Simulation summary

Compound & Symmetry & Case & Theory & Remark & Result \\
\hline
Rb2CuTaSe4 & Fddd & W on Ta's site, in the growth that favours it most & r2SCAN+rVV10 with HSE06 band edges & - & formation energy E$_f$ of the defect with charge +1 for a Fermi level at the top of the valence band -0.90 eV; formation energy E$_f$ of the defect with charge 0 for a Fermi level at the top of the valence band 0.61 eV; formation energy E$_f$ of the defect with charge -1 for a Fermi level at the top of the valence band 3.14 eV \\
Zn$_2$SnSiAs$_4$ & I$\bar{4}$, tetragonal & Si-on-Sn antisite defect, in the growth that favours it most & r2SCAN with HSE06 band edges & - & formation energy E$_f$ of the defect with charge 0 for a Fermi level at the top of the valence band 0.11 eV \\
Ba(AsF$_6$)$_2$ & P1, triclinic & H interstitial, in the growth that favours it most & r2SCAN+rVV10 with HSE06 band edges & - & formation energy E$_f$ of the defect with charge +1 for a Fermi level at the top of the valence band -3.41 eV; formation energy E$_f$ of the defect with charge 0 for a Fermi level at the top of the valence band 1.76 eV; formation energy E$_f$ of the defect with charge -1 for a Fermi level at the top of the valence band 6.76 eV \\
CaMgSe$_2$ & R$\bar{3}$m, rhombohedral & Li-on-Ca substitution, in the growth that favours it most & r2SCAN with HSE06 band edges & further charges may be stable & formation energy E$_f$ of the defect with charge +1 for a Fermi level at the top of the valence band 0.95 eV; formation energy E$_f$ of the defect with charge 0 for a Fermi level at the top of the valence band 0.89 eV; formation energy E$_f$ of the defect with charge -1 for a Fermi level at the top of the valence band 1.08 eV \\
rock-salt ScN & Fm-3m & Fe on Sc's site, in the growth that favours it most & r2SCAN with HSE06 band edges & - & formation energy E$_f$ of the defect with charge +2 for a Fermi level at the top of the valence band 1.39 eV; formation energy E$_f$ of the defect with charge +1 for a Fermi level at the top of the valence band 1.45 eV; formation energy E$_f$ of the defect with charge 0 for a Fermi level at the top of the valence band 1.57 eV; formation energy E$_f$ of the defect with charge -1 for a Fermi level at the top of the valence band 2.62 eV \\
PbSe2 & Pa-3 & O on Se's site, in the growth that favours it most & r2SCAN+rVV10 with HSE06 band edges & further charges may be stable & formation energy E$_f$ of the defect with charge -2 for a Fermi level at the top of the valence band -0.09 eV \\
ordered Mg$_{0.125}$Cd$_{0.875}$O & P3m1, trigonal & F-on-O substitution, site 1b at 1/3 2/3 0.89, in the growth that favours it most & r2SCAN with HSE06 band edges & further charges may be stable; Its formation energy is below zero at every Fermi level, so either the crystal takes up this defect in bulk, or a competing phase that would limit it isn't listed & formation energy E$_f$ of the defect with charge +1 for a Fermi level at the top of the valence band -1.70 eV \\
ordered CdTe$_{0.875}$Se$_{0.125}$ & F$\bar{4}$3m, cubic & In-on-Cd substitution, site 16e at 0.13 0.13 0.13, in the growth that favours it most & r2SCAN+rVV10 with HSE06 band edges & - & formation energy E$_f$ of the defect with charge +1 for a Fermi level at the top of the valence band -0.84 eV; formation energy E$_f$ of the defect with charge 0 for a Fermi level at the top of the valence band 0.54 eV; formation energy E$_f$ of the defect with charge -1 for a Fermi level at the top of the valence band 2.69 eV \\
Cu3PSe3S & Cm & interstitial Se, in the growth that favours it most & r2SCAN with HSE06 band edges & - & formation energy E$_f$ of the defect with charge +1 for a Fermi level at the top of the valence band 2.39 eV; formation energy E$_f$ of the defect with charge 0 for a Fermi level at the top of the valence band 2.39 eV \\
In$_2$Se$_3$ & Cc, monoclinic & vacancy on the Se sublattice, site 4a at 0.12 0.42 0.35, in the growth that favours it most & r2SCAN+rVV10 with HSE06 band edges & - & formation energy E$_f$ of the defect with charge +2 for a Fermi level at the top of the valence band 0.64 eV; formation energy E$_f$ of the defect with charge +1 for a Fermi level at the top of the valence band 1.43 eV; formation energy E$_f$ of the defect with charge 0 for a Fermi level at the top of the valence band 0.55 eV; formation energy E$_f$ of the defect with charge -1 for a Fermi level at the top of the valence band 2.28 eV; formation energy E$_f$ of the defect with charge -2 for a Fermi level at the top of the valence band 4.07 eV \\
SrPTe$_3$ & P2$_1$/c, monoclinic & vacancy on the P sublattice, in the growth that favours it most & r2SCAN+rVV10 with HSE06 band edges & - & formation energy E$_f$ of the defect with charge +2 for a Fermi level at the top of the valence band 0.25 eV; formation energy E$_f$ of the defect with charge +1 for a Fermi level at the top of the valence band 0.24 eV; formation energy E$_f$ of the defect with charge 0 for a Fermi level at the top of the valence band 1.38 eV; formation energy E$_f$ of the defect with charge -1 for a Fermi level at the top of the valence band 2.47 eV \\
GaAl2As3 & Cc & Al on Ga's site, in the growth that favours it most & r2SCAN with HSE06 band edges & - & formation energy E$_f$ of the defect with charge 0 for a Fermi level at the top of the valence band 0.00 eV \\